First-principles data

r²SCAN+rVV10 predicts that cubic Ag₃F₂ (space group No. 229) has a unit cell volume of 326.8 Å³ and a number of atoms in the cell of 20.
hybrid DFT (HSE06) predicts that monoclinic Al₂PSb (space group No. 8) has a unit cell volume of 392.3 Å³ and a number of formula units Z of 4.
DFT-PBEsol gives In6N5P (space group P3m1) a unit cell volume (12 atoms) of 202.3 Å³.
DFT (r2SCAN) gives monoclinic ZrTi₂Ta₆ (space group No. 12) a unit cell volume (Z = 2) of 329.7 Å³.
DFT (r2SCAN) gives PbSnO3 (space group I4/mcm) a unit cell volume (20 atoms) of 270.5 Å³ and a volume per atom of 13.53 Å³.
r²SCAN+D3(BJ) gives rhombohedral zinc indium telluride (ZnIn₂Te₄) (space group No. 160) a unit cell volume (hexagonal axes) of 686.1 Å³ and a number of formula units Z of 3.
PET-MAD-S 1.6 (machine-learned potential) gives rhombohedral ordered Cd₀.₅Zn₀.₅Se (space group No. 160) a unit cell volume (hexagonal axes) of 308.2 Å³ and a number of atoms in the cell of 12.
PET-MAD (a learned potential that was trained on r²SCAN), at its own relaxed structure and not DFT's predicts that cubic cadmium monoxide (CdO) (space group No. 225) has a unit cell volume of 104.1 Å³ and a number of formula units Z of 4.
PET-OMAD-S+D3(BJ) (machine-learned potential) predicts that tetragonal scheelite bismuth orthovanadate (space group No. 88) has a unit cell volume (24 atoms) of 295.8 Å³.
HISS predicts that tetragonal Cs₂CaZnAs₂ (space group No. 115) has a unit cell volume of 194.5 Å³ and a number of formula units Z of 1.
DFT-PBEsol predicts that tetragonal Hf₅TaAg₂ (space group No. 115) has a unit cell volume of 155.2 Å³ and a number of atoms in the cell of 8.
MACE-MPA-0 (machine-learned potential) predicts that rhombohedral Sn₂Zn₃O₅ (space group No. 160) has a unit cell volume (hexagonal axes) of 445.6 Å³ and a number of formula units Z of 3.